Simulation summary

With r2SCAN, we obtain for Pd2RhTa (space group P4/mmm, tetragonal) (remark: metallic, and in good metals electrons carry most of the heat) a Pugh's ratio B/G of 2.08, a v_l of 5.42 km s⁻¹, a transverse acoustic velocity of 2.94 km s⁻¹, a Debye velocity of 3.28 km s⁻¹, a Debye temperature (Θ_D) of 396 K and a minimum lattice contribution to the thermal conductivity of 1.0 W m⁻¹ K⁻¹.